DFT results

Formula	Symmetry	Theory	Volume of the conventional unit cell [Å³]	Number of formula units Z
SnAuNb4C2	P-6m2	DFT-r2SCAN	123.5	1